compound; symmetry; case; method; remark; cleaving energy [J/m^2]
BiTe2; C2/m; 2D form, 1 layer; r2SCAN+D3(BJ); -; 0.38
SiTe; C2; 2D form, 2 layers; rVV10; -; 0.35
In3Ga3SeTe5; Cm; 2D form, 2 layers; rVV10; -; 0.37
AgCuS6; C2/m; 2D form, 2 layers; r2SCAN+D3(BJ); doubtful: the cells may differ in a second way, such as a distortion that only some of them made, so their differences needn't come from the stated change; 0.31